SnGeTe<sub>2</sub> in Cm, #8, (010) facet, 6.4 Å thick film / HSE06@PBE / E<sub>vac</sub> − E<sub>VBM</sub>: 4.6 eV
ScLuN<sub>2</sub> in R-3m, #166, (10-14) facet / r2SCAN / E<sub>vac</sub> − E<sub>VBM</sub>: 3.4 eV
CrMgO<sub>4</sub> in I4<sub>1</sub>/amd, #141, (110) facet, 9.4 Å thick film / r2SCAN (remark: doubtful) / E<sub>vac</sub> − E<sub>VBM</sub>: 8.0 eV
BiSbSe2Te in R3m, sheet, 2 layers / rVV10 / E<sub>vac</sub> − E<sub>VBM</sub>: 5.6 eV
SnGeSeTe in Cm, #8, (010) facet, 10.4 Å thick film / PBEsol / E<sub>vac</sub> − E<sub>VBM</sub>: 4.6 eV
ilmenite TiCdO<sub>3</sub>, (10-11) facet, 17.3 Å thick film / r2SCAN / E<sub>vac</sub> − E<sub>VBM</sub>: 6.4 eV
wurtzite HgTe in P63mc, (10-10) surface, 16.0 Å film / r2SCAN / E<sub>vac</sub> − E<sub>VBM</sub>: 5.0 eV [measured: HgTe (F-43m): surface ionisation energy 5.5 eV (photoelectric threshold)]
TaAgO<sub>3</sub> in R-3c, #167, (11-20) facet, 10.9 Å thick film / LDA / E<sub>vac</sub> − E<sub>VBM</sub>: 6.0 eV